compound & space group & theory & unit-cell volume (12 atoms) [Å³] \\
\hline
ordered Hf$_{0.5}$Zr$_{0.5}$WGe & I4mm, tetragonal & HSE06 & 210.7 \\